With HSE06 with r2SCAN's spin-orbit shift, we obtain for a molybdenum disulfide/zirconium disulfide van der Waals heterostructure a computed band gap of ZrS2 of 1.98 eV and a computed band gap of MoS2 of 2.07 eV.

Calculations on a tin diselenide/hafnium nitride bromide van der Waals heterostructure with HSE06 with r2SCAN's spin-orbit shift yield a computed band gap of HfNBr of 2.97 eV and a computed band gap of SnSe2 of 1.45 eV.

With HSE06 with r2SCAN's spin-orbit shift, we obtain for a MoSeTe/tin disulfide van der Waals heterostructure (remark: unreliable, as it has next to no gap) a computed band gap of SnS2 of 2.457 eV and a computed band gap of MoSeTe of 1.592 eV.

With HSE06 with r2SCAN's spin-orbit shift, we obtain for a MoSTe/palladium diselenide van der Waals heterostructure a computed band gap of PdSe2 of 2.252 eV and a computed band gap of MoSTe of 1.490 eV.

Calculations on a cadmium chloride/BiITe van der Waals heterostructure with HSE06 with r2SCAN's spin-orbit shift yield a computed band gap of BiITe of 1.17 eV and a computed band gap of CdCl2 of 5.39 eV.

With HSE06 with r2SCAN's spin-orbit shift, we obtain for a MoTeSe/W0.75Mo0.25Te2 van der Waals heterostructure a computed band gap of W0.75Mo0.25Te2 of 1.22 eV and a computed band gap of MoTeSe of 1.59 eV.

Calculations on Mo0.75W0.25S2 on PtSe2 with HSE06 with r2SCAN's spin-orbit shift yield a computed band gap of PtSe2 of 1.74 eV and a computed band gap of Mo0.75W0.25S2 of 2.06 eV.

With HSE06 with r2SCAN's spin-orbit shift, we obtain for AlOCl on GaSe a computed band gap of GaSe of 2.98 eV and a computed band gap of AlOCl of 7.51 eV.

With HSE06 with r2SCAN's spin-orbit shift, we obtain for InOBr on TiNBr a computed band gap of TiNBr of 1.60 eV and a computed band gap of InOBr of 3.65 eV.

Calculations on an indium oxybromide/MoSi2N4 van der Waals heterostructure with HSE06 with r2SCAN's spin-orbit shift yield a computed band gap of MoSi2N4 of 2.40 eV and a computed band gap of InOBr of 3.65 eV.

With HSE06 with r2SCAN's spin-orbit shift, we obtain for GaSe on WTeS a computed band gap of WTeS of 1.65 eV and a computed band gap of GaSe of 2.98 eV.

Calculations on a bismuth selenide/zirconium nitride chloride van der Waals heterostructure with HSE06 with r2SCAN's spin-orbit shift yield a computed band gap of ZrNCl of 2.88 eV and a computed band gap of Bi2Se3 of 0.915 eV.

With HSE06 with r2SCAN's spin-orbit shift, we obtain for a magnesium iodide/cadmium iodide van der Waals heterostructure a computed band gap of CdI2 of 3.12 eV and a computed band gap of MgI2 of 4.25 eV.

Calculations on a platinum disulfide/WTeSe van der Waals heterostructure with HSE06 with r2SCAN's spin-orbit shift yield a computed band gap of WTeSe of 1.49 eV and a computed band gap of PtS2 of 2.62 eV.

With HSE06 with r2SCAN's spin-orbit shift, we obtain for a tin selenide/platinum diselenide van der Waals heterostructure a computed band gap of PtSe2 of 1.741 eV and a computed band gap of SnSe of 1.510 eV.

Calculations on MoSeS on ZrSeS with HSE06 with r2SCAN's spin-orbit shift yield a computed band gap of ZrSeS of 1.376 eV and a computed band gap of MoSeS of 1.938 eV.

Calculations on HfNCl on In2Se3-tet with HSE06 with r2SCAN's spin-orbit shift yield a computed band gap of In2Se3-tet of 1.504 eV and a computed band gap of HfNCl of 3.373 eV.

Calculations on a ZrSeS/molybdenum diselenide van der Waals heterostructure with HSE06 with r2SCAN's spin-orbit shift yield a computed band gap of MoSe2 of 1.79 eV and a computed band gap of ZrSeS of 1.38 eV.

With HSE06 with r2SCAN's spin-orbit shift, we obtain for an indium oxybromide/tin disulfide van der Waals heterostructure a computed band gap of SnS2 of 2.46 eV and a computed band gap of InOBr of 3.65 eV.

With HSE06 with r2SCAN's spin-orbit shift, we obtain for a W0.25Mo0.75S2/tin diselenide van der Waals heterostructure a computed band gap of SnSe2 of 1.452 eV and a computed band gap of W0.25Mo0.75S2 of 2.064 eV.

With HSE06 with r2SCAN's spin-orbit shift, we obtain for a MoTeS/molybdenum diselenide van der Waals heterostructure a computed band gap of MoSe2 of 1.795 eV and a computed band gap of MoTeS of 1.490 eV.